Computed values

r2SCAN+rVV10 shifted to the HSE06 gap run on NaCaCl3 [R-3] finished: refractive index at long wavelengths = 1.63, electronic permittivity = 2.66, refractive index at 589 nm = 1.65, birefringence at long wavelengths = 0.008, birefringence at 589 nm = 0.009, Abbe number = 47
r2SCAN shifted to the HSE06 gap with spin–orbit coupling run on Fr2Pb2O3 [I213] finished: refractive index at long wavelengths = 2.15, electronic permittivity = 4.64, refractive index at 589 nm = 2.35, onset of direct absorption at 1 per μm = 2.02 eV, calculated onset above band gap = 0.12 eV, onset of direct absorption at 10 per μm = 3.16 eV
r2SCAN shifted to the HSE06 gap run on Na3HoSc2Se6 [C2/m] finished: refractive index at long wavelengths = 2.43, electronic permittivity = 5.91, refractive index at 589 nm = 2.63, birefringence at long wavelengths = 0.175, birefringence at 589 nm = 0.259, onset of direct absorption at 1 per μm = 3.10 eV
r2SCAN shifted to the HSE06 gap run on CsBaB3O6 [P321] finished: refractive index at long wavelengths = 1.61, electronic permittivity = 2.60, refractive index at 589 nm = 1.63, birefringence at long wavelengths = 0.062, birefringence at 589 nm = 0.065, Abbe number = 67